r2SCAN gives Zr3Pd2CuAl3 in P-62m a Zr 4d contribution to N(E$_{F}$) in states per eV per Zr atom of 0.90, a Pd 4d contribution to N(E$_{F}$) in states per eV per Pd atom of 0.24, a Cu 3d contribution to N(E$_{F}$) in states per eV per Cu atom of 0.11 and an Al 3p contribution to N(E$_{F}$) in states per eV per Al atom of 0.21.
r²SCAN+U+rVV10 gives Cs2TlTiBr6 in P-1 an energy above the ground-state hull of 28 meV per atom, a ρ of 4.55 g/cc and a SOC-corrected formation energy of -1.595 eV atom⁻¹.
r²SCAN shifted to the HSE06 gap predicts that RbLiV$_{2}$O$_{6}$ in C2/c has a refractive index (589 nm, 15° from c) of 1.84, a refractive index at 589 nm for light polarized along b of 1.91 and an index of refraction at 589 nm along a principal axis tilted 35° from a of 1.96.
PBEsol+DMFT predicts that BaRh$_{2}$GeP in I4mm has a highest long-lived on-site d-electron moment in the paramagnetic (PM) phase of 0.000 Bohr magnetons, a highest instantaneous on-site magnetic moment of the d electrons of 1.186 Bohr magnetons and a quasiparticle mass enhancement of 1.043.
HSE06 gives PrCdAsO in P4/nmm (remark: 4f levels left out) a theoretical VBM–CBM gap of 1.71 eV.
r2SCAN predicts that Y$_{5}$Ir$_{2}$Ag$_{2}$ in Cmce has a reflectance at 450 nm of 50 %, a reflectance at 550 nm of 52 %, a reflectance at 633 nm of 59 % and a reflectance at 650 nm of 59 %.
r²SCAN+U+rVV10 gives Cr(NH$_{3}$)$_{4}$(OH)Cl$_{2}$·2H$_{2}$O in P$\bar{1}$ an opposite-spin valence band edge below the VBM of 0.72 eV and an opposite-spin conduction band edge above the CBM of 0.41 eV.
r²SCAN + spin-orbit coupling predicts that TaFePd14 in P4/mmm has an anisotropy constant K of -0.24 MJ/m³, a magnetic anisotropy ΔE of -0.36 meV per magnetic atom and a spin contribution to the magnetization of 0.23 T.
r²SCAN+U predicts that Fr2CeAgBr6 in Fm-3m has a mean atomic volume of 38.0 Å³ per atom.
r²SCAN+rVV10 predicts that Cs$_{6}$ReP$_{4}$ in P6$_{3}$mc has an EFG V$_{zz}$ (Re) of -1.04 ×10²¹ V/m², an asymmetry parameter η of the Re EFG tensor of 0.00, a size of the Re NMR quadrupolar coupling C$_{Q}$ of 49.0 MHz and a maximum rhenium nuclear quadrupole resonance (NQR) frequency of 14.7 MHz.
HSE06 predicts that CdCoF$_{5}$ in Immm has a distance from Co to its farthest first-shell neighbor of 1.958 Å.
r²SCAN+rVV10 predicts that Sr$_{3}$LaY$_{3}$Te$_{8}$ in R$\bar{3}$m has a (ρλ)_max (worst transport axis) of 41.0 ×10⁻¹⁶ Ω m².
r²SCAN+rVV10 predicts that C$_{7}$H$_{5}$FO$_{2}$ in P2$_{1}$/c has an electron DOS effective mass of 4.3 m0, a N$_{c}$ at 300 K of 2.2e+20 per cm³, an energy separation between the two lowest conduction bands of 0.00 eV, a hole mass of 5.0 m0, a density of states effective mass of holes of 11 m0 and a 300 K effective density of valence-band states N$_{V}$ of 9.3e+20 per cm³.
r2SCAN predicts that La2HfCo9 in R-3m has a size of the Hf NMR quadrupolar coupling C$_{Q}$ of 1672 MHz and a maximum hafnium nuclear quadrupole resonance (NQR) frequency of 358 MHz.
r²SCAN+DMFT at 600 K, paramagnetic predicts that LiMoN$_{2}$ in R3m has a ratio of the DMFT effective mass to the band mass of 1.13, a γ per formula unit (DMFT) of 7.5 mJ/(mol K²), a DMFT instantaneous local magnetic moment of 1.673 Bohr magnetons, a DMFT persistent local moment of 0.19 Bohr magnetons and a paramagnetic DMFT band gap of 0.0 eV.
r²SCAN+U predicts that MnIO$_{2}$ in R$\bar{3}$m has a mean Bader charge on manganese atoms of 1.64 e, a mean Bader charge on iodine atoms of 0.79 e and a mean Bader charge on oxygen atoms of -1.21 e.
r2SCAN predicts that La$_{3}$Ga$_{4}$Ge$_{4}$ in Immm has a plasma energy of 3.79 eV, an RMS Fermi velocity of 5.28 ×10⁵ m/s, a ρ$_{0}$ × λ of 20.2 ×10⁻¹⁶ Ω m², a minimum unscreened plasma frequency of 3.54 eV, an ω$_{p}$,max of 4.11 eV and a ρλ along the most favorable axis of 19.1 ×10⁻¹⁶ Ω m².
TM predicts that a Sn atom occupying a Sb lattice site (site 2 of 4) in GaAl$_{7}$As$_{4}$Sb$_{4}$ in R3m (substituted fraction x = 1/12) (remark: doubtful: it includes the strain energy of another functional's geometry) has a substitutional energy of 0.72 eV.
HSE06 gives GaAl$_{3}$Sb$_{4}$(110) surface in P$\bar{4}$3m (top layer Al$_{2}$Sb$_{2}$, then GaAlSb$_{2}$, from the bulk band edges) an E$_{vac}$ − E$_{CBM}$ of 3.99 eV.
r²SCAN+rVV10 shifted to the HSE06 gap predicts that AlNb4Te4Se4 in F-43m has a direct contribution to the absorption coefficient at 589 nm of 19 per μm and a theoretical maximum power conversion efficiency of a 0.5 μm thick solar cell from direct absorption of 24.9 %.
r²SCAN+rVV10 gives KAcTe$_{2}$ in P6$_{3}$/mmc an EFG V$_{zz}$ (K) of -0.76 ×10²¹ V/m², an asymmetry parameter η of the K EFG tensor of 0.00, a size of the K NMR quadrupolar coupling C$_{Q}$ of 1.11 MHz, a maximum potassium nuclear quadrupole resonance (NQR) frequency of 0.557 MHz, an EFG V$_{zz}$ (Ac) of 3.69 ×10²¹ V/m² and an asymmetry parameter η of the Ac EFG tensor of 0.00.
r²SCAN+rVV10 shifted to the HSE06 gap predicts that MgCdSn2As4 in I-4 has a theoretical absorption threshold measured from the band-gap energy of 0.10 eV, an E$_{onset}$ (direct absorption, α = 10/μm) of 2.04 eV, a direct contribution to the absorption coefficient at 589 nm of 12 per μm and a theoretical maximum power conversion efficiency of a 0.5 μm thick solar cell from direct absorption of 25.2 %.
r2SCAN gives Ag$_{3}$SnF$_{8}$ in C222 a net spin moment μ$_{S}$ from a spin-orbit calculation of 0.97 μB per formula unit.
r2SCAN predicts that Ca3IrO6 in P21/c has an average second-order on-site IFC of Ca atoms of 130 N/m, an average second-order on-site IFC of Ir atoms of 744 N/m and an average second-order on-site IFC of O atoms of 191 N/m.